Simulation summary

Calculations on TlAlPAs (Pmm2) with DFT-r2SCAN yield a unit cell volume of 99.90 Å³, a number of atoms in the cell of 4 and a volume per atom of 24.97 Å³. Calculations on InGa$_5$BP$_7$ (R3m) with DFT-PBEsol yield a cell volume V (hexagonal axes) of 822.2 Å³ and a number of formula units Z of 3.